Q: What does DFT-r2SCAN give for a Ba5Mg4Ga(101) slab in #123 (film 8.1 angstroms in thickness)?
A: The electron work function is 2.67 eV.

Q: What does r²SCAN with HSE06 band edges give for Lu3Si5 on top of ZnS(001) (remark: this method failed a lab check: a barrier's change between two contacts on one III–V crystal; this method failed a lab check: a barrier's change between two nitrides or other such compounds on Si or Ge)?
A: The Ec − EF at the interface is 1.37 eV and the EF − Ev at the interface is 1.99 eV.

Q: What does DFT-r2SCAN give for Zr10CrSb5 in #97?
A: The per-atom electron population of the occupied Sb(5p) states is 3.6 and the mean energy of the filled antimony 5p states measured from the Fermi level is -3.73 eV.

Q: What does DFT-r2SCAN give for MgPd4Zn8 in #139?
A: The nearest-neighbour bond length d(Pd–Zn) is 2.55 Å and the nearest-neighbour bond length d(Mg–Zn) is 2.89 Å.

Task: estimate the r²SCAN with spin–orbit coupling result for C13H20O6S in #2.
Answer: spin-orbit-induced spin splitting in the valence band 0.00 meV, valence-band spin-splitting coefficient α 0.00 eV Å, spin-orbit-induced spin splitting in the conduction band 0.00 meV and coefficient α of the linear-in-k spin splitting in the conduction band 0.00 eV Å

Task: estimate the DFT-r2SCAN result for La2CoGe3 in #69.
Answer: per-atom electron population of the occupied Ge(4s) states 1.3, mean energy of the filled germanium 4s states measured from the Fermi level -8.78 eV, per-atom electron population of the occupied Ge(4p) states 2.9 and mean energy of the filled germanium 4p states measured from the Fermi level -2.80 eV

Q: What does DFT-r2SCAN give for Zn2TeSe in #8 (biaxially strained by +1.6% in the (001) plane)?
A: The lowest ω_opt(Γ) (< 0 if imaginary) is 38.78 cm-1.

Task: estimate the DFT-r2SCAN result for Cs2NaMn(CN)6 in #14.
Answer: Curie point Tc 1.7 K, molecular-field ordering temperature 2.2 K, Curie–Weiss θ 2.2 K, bandwidth of the spin-wave dispersion 1.1 meV, magnon stiffness 5.4 meV Å² and exchange stiffness coefficient 0.01 pJ/m

Q: What does DFT-r2SCAN give for Na6HF5 in #12?
A: The electron effective mass is 1.80 m0.

Q: What does DFT-r2SCAN give for Cs3AuSi4 in #59?
A: The calculated direct gap Eg^dir is 1.15 eV and the calculated band gap including spin-orbit coupling is 0.93 eV.

Task: estimate the DFT-r2SCAN result for PdCuAu4 in #12.
Answer: Im ε_inter at ħω = 0.5 eV 46, Im ε_inter at ħω = 0.75 eV 22, Im ε_inter at ħω = 1 eV 16, Im ε_inter at ħω = 1.25 eV 13, Im ε_inter at ħω = 1.5 eV 14 and Im ε_inter at ħω = 2 eV 11

Task: estimate the HSE06 with spin–orbit coupling result for holes in silver(I) sulfide in #63.
Answer: Seebeck coefficient α for a doping density of 1e+18/cm³ at 900 K 770 uV/K, Seebeck coefficient α for a doping density of 1e+19/cm³ at 900 K 572 uV/K, Seebeck coefficient α for a doping density of 1e+20/cm³ at 900 K 375 uV/K and Seebeck coefficient α for a doping density of 1e+21/cm³ at 900 K 187 uV/K

Task: estimate the r²SCAN+U result for CaMnP4O12 in #15.
Answer: electron effective mass at 3° from [101] 0.52 m0, electron effective mass along the b axis 0.54 m0 and electron effective mass at 10° from [10−1] 0.57 m0

Task: estimate the DFT-r2SCAN result for Sr2Ir4GaSn3 in #115.
Answer: Sr 4d partial density of states at the Fermi level per eV per Sr atom 0.32, Ir 5d partial density of states at the Fermi level per eV per Ir atom 0.41, Ga 4s partial density of states at the Fermi level per eV per Ga atom 0.072, Ga 4p partial density of states at the Fermi level per eV per Ga atom 0.38, Sn 5s partial density of states at the Fermi level per eV per Sn atom 0.065 and Sn 5p partial density of states at the Fermi level per eV per Sn atom 0.30

Task: estimate the r²SCAN+rVV10 with HSE06 band edges result for a Te interstitial in AgCuAl2Te4 in #121.
Answer: zero-phonon line for electron capture in charge state +1 1.04 eV, reorganisation energy λ for electron capture by a centre of charge +1 0.07 eV, Eem (radiative e⁻ capture, initial charge +1) 0.97 eV and emission FWHM at 300 K for electron capture in charge state +1 0.14 eV

Task: estimate the DFT-r2SCAN result for SrMn2Ge in Pmmn.
Answer: ρ_calc 4.76 g/cm^3, decomposition energy ΔEd (compound minus competing phases) 340 meV/atom, E_coh per atom 3.12 eV per atom and total density of states (TDOS) at EF 0.70 per eV per atom

Task: estimate the DFT-r2SCAN result for a vacancy on the O sublattice complexed with N substituting for O in indium gallium zinc oxide in #10 (modeled as an ordered alloy) (remark: the host may rearrange around N_O–v_O(+4); N_O–v_O(+4) may not be converged; the host may rearrange around N_O(+2)).
Answer: E_bind (N_O•• + V_O•• ⇌ (N_O–V_O)••••, energy released on pairing) -0.27 eV

Task: estimate the DFT-r2SCAN result for Sc9In3O2 in P-3m1.
Answer: log-log slope of magnetic moment versus volume 1.28 and inverse volume compressibility 88.2 GPa

Task: estimate the DFT-r2SCAN result for CeTiGe in #129.
Answer: reflectance at a wavelength of 450 nm 47 %, reflectance at a wavelength of 550 nm 46 %, reflectance at a wavelength of 633 nm 49 % and reflectance at a wavelength of 650 nm 48 %

Task: estimate the DFT-r2SCAN result for Mg3Au2Zn4 in #12.
Answer: lightness (L*) 88, CIELAB red-green coordinate a* 0.00, b* coordinate in CIELAB colour space 2 and CIE 1976 a,b chroma 2

Task: estimate the r²SCAN with HSE06 band edges result for Mn substituting for Sc in Y2ScInS6 in #146.
Answer: zero-phonon line for electron capture in charge state 0 1.60 eV, reorganisation energy λ for electron capture by a centre of charge 0 0.53 eV, avg. phonon energy (e⁻ capture at q = 0) 30 meV, lower-bound Huang-Rhys factor for capture of an electron by the defect with charge 0 18.0, classical barrier for electron capture by multiphonon emission at a center of charge 0 0.54 eV and Eem (radiative e⁻ capture, initial charge 0) 1.07 eV

Q: What does r²SCAN+rVV10 give for CuAsO4 in #12 (600 K)?
A: The third-order anharmonic force in classically sampled thermal configurations as a percent of the harmonic force is 18, the percentage of the inverse lifetime of heat-carrying phonons due to four-phonon collisions is 10 and the tunnelling contribution as a percentage of thermal conductivity is 2.

Q: What does DFT-r2SCAN give for CuAu5Zn6 in Immm?
A: The bare intraband plasma frequency ħω_p is 8.40 eV, the lowest principal unscreened plasma frequency is 8.17 eV, the energy of the lowest plasmon mode is 11.70 eV, the plasmonic figure of merit −ε′/ε″ at 633 nm is 1.2, the solar absorptivity of the opaque material is 19 % and the luminous transmittance T_lum for a 10 nm thin film is 31 %.

Task: estimate the DFT-r2SCAN result for LaZr2Cu in #99.
Answer: DOS at the Fermi level 0.70 per eV per atom

Q: What does r²SCAN+rVV10 give for Sr2GeAsP in #11?
A: The mean ε2 over 800–2500 nm (interband only, no Drude term) is 11.

Task: estimate the r²SCAN+U result for Tl2AcPuO6 in #12.
Answer: magnitude of the spin contribution to the plutonium magnetic moment in the presence of SOC 1.16 Bohr magnetons

Task: estimate the r²SCAN+D3 result for CrSi in P213.
Answer: magnetization M 0.30 μB per atom

Q: What does DFT-r2SCAN give for La5Pd2Sn in #140?
A: The per-atom electron population of the occupied Sn(5s) states is 1.4, the mean energy of the filled tin 5s states measured from the Fermi level is -7.18 eV, the per-atom electron population of the occupied Sn(5p) states is 3.0 and the mean energy of the filled tin 5p states measured from the Fermi level is -1.79 eV.

Q: What does r²SCAN with spin–orbit coupling give for SrPtGe3 in #107 (remark: The undoped crystal's own electrons and holes change the coefficient by 10 μV/K or more up to 10²¹ per cm³ at 300 K, up to 10²¹ at 600 K and up to 10²¹ at 900 K, and the second set's often at heavier doping and lower temperature too. Those values, of which some even have their sign reversed, hang on the overlap, and on giving electrons and holes the same relaxation time. HSE06 gives these bands no gap)?
A: The intrinsic Seebeck coefficient at 300 K is -3 uV/K, the intrinsic Seebeck coefficient at 600 K is -7 uV/K and the intrinsic Seebeck coefficient at 900 K is -10 uV/K.

Task: estimate the r²SCAN+rVV10 with HSE06 band edges result for the hexagonal InGaO3(0001)/orthorhombic LaYO3(110) interface.
Answer: valence band lineup (film measured from the substrate) -1.09 eV and conduction band lineup (film measured from the substrate) -4.15 eV

Task: estimate the r²SCAN with HSE06 band edges result for an O interstitial in Na2HgO2 in #139.
Answer: number of unpaired electrons in the 0 charge state 0.00, number of unpaired electrons in the -1 charge state 1 and number of unpaired electrons in the -2 charge state 0.00

Task: estimate the r²SCAN+rVV10 result for Y2AsTe in P63/mmc.
Answer: nearest-neighbour bond length d(Y–As) 2.85 Å and nearest-neighbour bond length d(Y–Te) 3.14 Å